compound  functional  ΔE_H* (HSE06+D4) [eV]
c-BP(110) slab  the study of adsorption in HSE06+D4 (starting from r²SCAN's structures)  -0.37